Computed values

1. WTeO₆ (No. 148): DFT (r2SCAN) maximum phonon frequency 983 cm-1, average phonon frequency 409 cm-1, first-moment Debye temperature 785 K, largest phonon band gap 139 cm-1, E_ZPE 76.1 meV atom⁻¹, constant-volume specific heat (Cv, 298 K) 0.353 J/g·K
2. tetragonal YNbO4 (I41/a): DFT (r2SCAN) maximum phonon frequency 831 cm-1, highest longitudinal-optic mode frequency at the Brillouin zone centre 831 cm-1
3. CaCuSF (No. 129): DFT (r2SCAN) maximum phonon frequency 453 cm-1, highest longitudinal-optic mode frequency at the Brillouin zone centre 453 cm-1, average phonon frequency 203 cm-1, first-moment Debye temperature 389 K, largest phonon band gap 0 cm-1, E_ZPE 37.7 meV atom⁻¹
4. BaPtH4 (Immm): DFT (r2SCAN) maximum phonon frequency 2130 cm-1, average phonon frequency 779 cm-1, first-moment Debye temperature 1494 K, largest phonon band gap 749 cm-1, E_ZPE 144.9 meV atom⁻¹, constant-volume specific heat (Cv, 298 K) 0.230 J/g·K
5. Ca4SnTe5 (I4/mmm): r²SCAN+rVV10 maximum phonon frequency 217 cm-1, highest longitudinal-optic mode frequency at the Brillouin zone centre 215 cm-1, average phonon frequency 116 cm-1, first-moment Debye temperature 222 K, largest phonon band gap 14 cm-1, E_ZPE 21.5 meV atom⁻¹
6. otavite (cadmium carbonate) (No. 167): DFT (r2SCAN) maximum phonon frequency 1546 cm-1, highest longitudinal-optic mode frequency at the Brillouin zone centre 1546 cm-1, average phonon frequency 531 cm-1, first-moment Debye temperature 1019 K, largest phonon band gap 335 cm-1, E_ZPE 98.7 meV atom⁻¹
7. cubic cobalt diselenide: DFT (r2SCAN) (remark: may be too low, without LO-TO splitting) maximum phonon frequency 247 cm-1
8. Ca2ScTaO6 (P21/m): DFT (r2SCAN) maximum phonon frequency 828 cm-1, average phonon frequency 340 cm-1, first-moment Debye temperature 652 K, largest phonon band gap 109 cm-1, E_ZPE 63.2 meV atom⁻¹, constant-volume specific heat (Cv, 298 K) 0.487 J/g·K
9. Rb₃I₂Cl (No. 164): r²SCAN+rVV10 maximum phonon frequency 145 cm-1, highest longitudinal-optic mode frequency at the Brillouin zone centre 145 cm-1, average phonon frequency 72 cm-1, first-moment Debye temperature 139 K, largest phonon band gap 0 cm-1, E_ZPE 13.4 meV atom⁻¹
10. Ho2Be2SiO7 (P-421m): DFT (r2SCAN) maximum phonon frequency 1112 cm-1, highest longitudinal-optic mode frequency at the Brillouin zone centre 1108 cm-1, average phonon frequency 483 cm-1, first-moment Debye temperature 926 K, largest phonon band gap 56 cm-1, E_ZPE 89.8 meV atom⁻¹
11. CaNi₃(CO₃)₄ (No. 155): r²SCAN+U maximum phonon frequency 1603 cm-1, highest longitudinal-optic mode frequency at the Brillouin zone centre 1600 cm-1, average phonon frequency 569 cm-1, first-moment Debye temperature 1091 K, largest phonon band gap 284 cm-1, E_ZPE 105.8 meV atom⁻¹
12. Sr₃Sb₂O (No. 63): r²SCAN+rVV10 maximum phonon frequency 413 cm-1, average phonon frequency 145 cm-1, first-moment Debye temperature 278 K, largest phonon band gap 95 cm-1, E_ZPE 26.9 meV atom⁻¹, constant-volume specific heat (Cv, 298 K) 0.270 J/g·K
13. half-Heusler ZrIrAs (No. 216): DFT (r2SCAN) maximum phonon frequency 258 cm-1, highest longitudinal-optic mode frequency at the Brillouin zone centre 238 cm-1, average phonon frequency 168 cm-1, first-moment Debye temperature 323 K, largest phonon band gap 17 cm-1, E_ZPE 31.3 meV atom⁻¹
14. 2H delafossite AuAlO₂: DFT (r2SCAN) maximum phonon frequency 816 cm-1, highest longitudinal-optic mode frequency at the Brillouin zone centre 816 cm-1, average phonon frequency 382 cm-1, first-moment Debye temperature 732 K, largest phonon band gap 0 cm-1, E_ZPE 71.0 meV atom⁻¹
15. As₈Te₉ (No. 166): r²SCAN+rVV10 (remark: may be too low, without LO-TO splitting) maximum phonon frequency 226 cm-1
16. Sr₂AgBiO₆ (No. 14): DFT (r2SCAN) maximum phonon frequency 669 cm-1, highest longitudinal-optic mode frequency at the Brillouin zone centre 658 cm-1, average phonon frequency 292 cm-1, first-moment Debye temperature 561 K, largest phonon band gap 43 cm-1, E_ZPE 54.4 meV atom⁻¹
17. Ba₄HfRu₃O₁₂ (No. 166): DFT (r2SCAN) maximum phonon frequency 810 cm-1, average phonon frequency 301 cm-1, first-moment Debye temperature 578 K, largest phonon band gap 102 cm-1, E_ZPE 56.0 meV atom⁻¹, constant-volume specific heat (Cv, 298 K) 0.332 J/g·K
18. lithium orthoniobate (No. 31): DFT (r2SCAN) maximum phonon frequency 867 cm-1, highest longitudinal-optic mode frequency at the Brillouin zone centre 867 cm-1, average phonon frequency 406 cm-1, first-moment Debye temperature 778 K, largest phonon band gap 125 cm-1, E_ZPE 75.5 meV atom⁻¹
19. Ba(ClO₄)₂·3H₂O (No. 176): DFT (r2SCAN) maximum phonon frequency 3774 cm-1, average phonon frequency 813 cm-1, first-moment Debye temperature 1559 K, largest phonon band gap 2037 cm-1, E_ZPE 151.1 meV atom⁻¹, constant-volume specific heat (Cv, 298 K) 0.769 J/g·K
20. CaB₄S₇ (No. 31): DFT (r2SCAN) maximum phonon frequency 785 cm-1, average phonon frequency 389 cm-1, first-moment Debye temperature 746 K, largest phonon band gap 97 cm-1, E_ZPE 72.4 meV atom⁻¹, constant-volume specific heat (Cv, 298 K) 0.712 J/g·K
21. BaBi2O6 (Fddd): DFT (r2SCAN) maximum phonon frequency 600 cm-1, average phonon frequency 303 cm-1, first-moment Debye temperature 581 K, largest phonon band gap 71 cm-1, E_ZPE 56.3 meV atom⁻¹, constant-volume specific heat (Cv, 298 K) 0.279 J/g·K
22. sodium cobalt carbonophosphate (No. 4): r²SCAN+U maximum phonon frequency 1593 cm-1, highest longitudinal-optic mode frequency at the Brillouin zone centre 1590 cm-1, average phonon frequency 452 cm-1, first-moment Debye temperature 866 K, largest phonon band gap 263 cm-1, E_ZPE 84.0 meV atom⁻¹
23. BaLaCuSe₃ (No. 62): r²SCAN+rVV10 maximum phonon frequency 216 cm-1, highest longitudinal-optic mode frequency at the Brillouin zone centre 216 cm-1, average phonon frequency 118 cm-1, first-moment Debye temperature 226 K, largest phonon band gap 0 cm-1, E_ZPE 21.9 meV atom⁻¹